hexagonal Hf₃SrN₄ in P6₃/mmc, No. 194 | r2SCAN | volume of the unit cell 204.6 Å³ | number of formula units Z 2 | volume per atom 12.79 Å³
Y2Cu17 in R-3m | r2SCAN | conventional cell volume (hexagonal axes) 764.4 Å³ | number of atoms in the cell 57 | volume per atom 13.41 Å³
wurtzite GeC in P63mc | GAM | unit cell volume 48.55 Å³ | number of atoms in the cell 4
rhombohedral Sr₂N in R3̄m, No. 166 | WC | unit cell volume (hexagonal axes) 251.5 Å³ | number of atoms in the cell 9
rhombohedral WTiK₂O₆ in R3m, No. 160 | r2SCAN | unit-cell volume (hexagonal axes) 367.2 Å³ | number of atoms in the cell 30
monoclinic Zn₃Sr₄Ge in C2/m, No. 12 | r2SCAN | unit cell volume 984.3 Å³ | number of atoms in the cell 32
MgHg3SeTe3 in Cm | SG4 | volume of the conventional unit cell (16 atoms) 519.3 Å³
BiTeS4 in P-1 | r2SCAN+rVV10 | cell volume V 1401 Å³ | number of formula units Z 8 | volume per atom 29.19 Å³